## ordered SrZr₀.₅Ti₀.₅S₃ (space group P2₁/c)
r2SCAN+rVV10 results
volume of the conventional unit cell: 444.6 Å³
number of atoms in the cell: 20

## IrZnZr₂ (space group P2₁/m)
r2SCAN results
volume of the conventional unit cell (Z = 2): 149.8 Å³

## O₄TaY (space group P2₁)
PBEsol results
volume of the conventional unit cell (12 atoms): 140.7 Å³

## FeNiP₆ (space group C2/m)
r2SCAN results
volume of the conventional unit cell (Z = 4): 462.1 Å³
volume per atom: 14.44 Å³

## AlN₂W (space group Imm2)
PBE results
volume of the conventional unit cell (8 atoms): 78.12 Å³
volume per atom: 9.765 Å³

## ordered Al₀.₅In₀.₅P₀.₂₅As₀.₅Sb₀.₂₅ (space group Cmmm)
PBEsol results
volume of the conventional unit cell (16 atoms): 338.2 Å³

## BaBe₃O₄ (space group P6₃22)
r2SCAN results
volume of the conventional unit cell: 172.6 Å³
number of atoms in the cell: 16
volume per atom: 10.79 Å³

## 3R-S₂W (space group R3m)
rev-vdW-DF2 results
volume of the conventional unit cell (hexagonal axes, 9 atoms): 161.7 Å³

## L10 NiFe (space group P4/mmm)
PBEsol results
volume of the conventional unit cell (Z = 1): 21.55 Å³

## NaPt₂Te (space group R3̄m)
r2SCAN results
volume of the conventional unit cell (hexagonal axes): 279.6 Å³
number of formula units Z: 3

## AlNiTi₆ (space group Pm3̄)
optPBE-vdW results
volume of the conventional unit cell: 127.1 Å³
number of atoms in the cell: 8

## Cd₃MgSeTe₃ (space group Amm2)
PBEsol results
volume of the conventional unit cell: 517.6 Å³
number of formula units Z: 2

## TiNbO4 (space group I-4m2)
PBEsol results
volume of the conventional unit cell (Z = 2): 145.7 Å³
volume per atom: 12.14 Å³

## LiScPtSi (space group F-43m)
r2SCAN results
volume of the conventional unit cell: 235.7 Å³
number of formula units Z: 4

## Zn(OH)F (space group Pnma)
r2SCAN results
volume of the conventional unit cell: 149.3 Å³
number of formula units Z: 4

## SrCu5P2 (space group R-3m)
r2SCAN results
volume of the conventional unit cell (hexagonal axes, 24 atoms): 403.4 Å³